Q: What does r2SCAN give for SrRhAuGa2 in P4/nmm?
A: The electronic DOS at the Fermi energy is 0.43 per eV per atom.